Calculated properties

r2SCAN run on V6RuIr (space group Amm2) finished: convex hull distance ΔE_hull = 40 meV per atom, E_coh = 5.59 eV atom⁻¹, total DOS at the Fermi energy = 0.57 per eV per atom, band-structure Sommerfeld coefficient γ_band = 10.80 mJ/(mol K²), density = 9.40 g/cc, ΔE_f with SOC = -0.416 eV atom⁻¹